Simulation summary

Crystal	Symmetry	Method	Remark	HSE06 hybrid-functional 3D percolation barrier for oxygen vacancy hopping [eV]
double perovskite NiSr₂TeO₆	C2/m, No. 12	HSE06 (on a learned potential's structures, which DFT didn't relax again where its forces were small, with any size correction from that potential's own relaxations, and in HSE06's lattice)	here with no correction for the supercell's size	1.70